DFT results

Crystal  Symmetry  Case  Functional  one-dimensional root-mean-square displacement of nitrogen at 298 K from r2SCAN [Å]
Li₂N₂Zr  P3̄m1, #164  element: N  r2SCAN, harmonic  0.064